Simulation summary

Crystal & Space group & Functional & Result \\
\hline
mercury telluride & F-43m, cubic & Stillinger-Weber (force field) & unit cell volume (8 atoms) 269.6 Å³ \\
TiSeTe & Pm & optB88-vdW & unit cell volume 308.3 Å³; number of atoms in the cell 12; volume per atom 25.69 Å³ \\
PbCs2F6 & P-3m1, trigonal & r2SCAN0 & unit cell volume 176.9 Å³; number of formula units Z 1 \\
strontium orthogermanate & P2_1/c, monoclinic & rigid-ion Morse (force field) & unit cell volume 435.2 Å³; number of atoms in the cell 28 \\
Zr2MoAu & Fm-3m & MACE-MPA-0 (machine-learned potential) & unit cell volume (Z = 4) 302.3 Å³; volume per atom 18.89 Å³ \\
Ti2CSi & P2_1/m, monoclinic & DFT-PBE & unit cell volume 104.0 Å³; number of formula units Z 2 \\
SnGeTe2 & Pmn2_1, orthorhombic & rev-vdW-DF2 & unit cell volume 240.0 Å³; number of formula units Z 2; volume per atom 30.00 Å³ \\
half-Heusler titanium cobalt antimonide & F-43m, cubic & DFT (LDA) & unit cell volume (12 atoms) 191.8 Å³ \\
Al2GaIn3N6 & C2, monoclinic & DFT-HSE06 & unit cell volume (Z = 2) 308.8 Å³ \\
GaScO3 & R32, rhombohedral & PET-MAD-S 1.6 (machine-learned potential) & unit cell volume (hexagonal axes) 320.4 Å³; number of atoms in the cell 30 \\
GeSiO4 & C222_1, orthorhombic & SevenNet-l3i5 (machine-learned potential) & unit cell volume 369.4 Å³; number of formula units Z 4 \\
Cu2ZnHfSe4 & I-4 & r2SCAN+SOC & unit cell volume 366.9 Å³; number of formula units Z 2 \\